Within PET-OMat-S (machine-learned potential), CoPt3Si4 (Pm) is found to have a cell volume of 115.0 Å³ and a number of atoms in the cell of 8.